Calculated properties

| Crystal | Space group | Theory | Result |
|---|---|---|---|
| La3In2 | Immm | PET-OMat-S (machine-learned potential) | volume of the conventional unit cell 325.9 Å³; number of formula units Z 2; volume per atom 32.59 Å³ |
| Cu2ZnSnS4 | I-42m | r²SCAN | volume of the conventional unit cell 316.8 Å³; number of formula units Z 2 |
| FeB-type zirconium monosilicide | - | HSE | volume of the conventional unit cell (8 atoms) 139.9 Å³ |
| LaCo12B6 | R-3m | SevenNet-0 (machine-learned potential) | volume of the conventional unit cell (hexagonal axes, Z = 3) 578.1 Å³; volume per atom 10.14 Å³ |